Calculated properties

Q: What does r2SCAN give for KVO2(SO4)·H2O (space group P212121)?
A: The calculated Eg (direct) is 1.94 eV.

Task: estimate the r²SCAN+rVV10 result for indium technetium iodide (InTcI6) (space group No. 12).
Answer: calculated Eg (direct) 0.78 eV and calculated electronic band gap Eg with SOC included 0.74 eV

Q: What does HSE06 give for K3Mn5Al2Ti2O18 (space group No. 1)?
A: The calculated Eg (direct) is 2.43 eV.

Task: estimate the HSE06 result for ZnRu(NH3)4(NO)(OH)Cl4 (space group Cmc21).
Answer: calculated Eg (direct) 4.36 eV and calculated electronic band gap Eg with SOC included 4.33 eV

Task: estimate the HSE06 result for Li2Mg3TiO6 (space group C2/m).
Answer: calculated Eg (direct) 4.88 eV and calculated electronic band gap Eg with SOC included 4.74 eV

Q: What does HSE06 give for calcium hafnium tin oxide (Ca2HfSnO6) (space group No. 14)?
A: The calculated Eg (direct) is 6.20 eV, the calculated electronic band gap Eg with SOC included is 6.10 eV and the calculated min. direct gap (incl. SOC) is 6.19 eV.

Task: estimate the HSE06 result for Bi2P3N7 (space group P-421m).
Answer: calculated Eg (direct) 3.52 eV

Task: estimate the HSE06 result for SrCa2PbS4 (space group Imma).
Answer: calculated Eg (direct) 3.28 eV, calculated electronic band gap Eg with SOC included 2.89 eV and calculated min. direct gap (incl. SOC) 2.89 eV